| formula | space group | method | result |
|---|---|---|---|
| Mo2 O9 Sb1 Y1 | #15 | r2SCAN meta-GGA | energy above hull 0.0 meV/atom; cohesive energy 5.73 eV/atom; density 4.48 g/cm³; formation energy with spin-orbit coupling -2.385 eV/atom |
| cubic CuI(110) on cubic BaTe(100) | - | r2SCAN+rVV10 | work of separation 0.345 J/m²; shortest distance across 2.45 Å; interface dipole 0.909 eV |
| Ag1 In1 Se1 Te1 | #9 | r2SCAN+rVV10 | mean on site force constant (Ag) 50 N/m; mean on site force constant (In) 124 N/m; mean on site force constant (Te) 112 N/m; mean on site force constant (Se) 116 N/m |
| C₆H₆Br₃N | #11 | r2SCAN with spin–orbit coupling | valence spin splitting 0.00 meV; valence spin splitting coefficient α 0.00 eV Å; conduction spin splitting 0.00 meV; conduction spin splitting coefficient α 0.00 eV Å |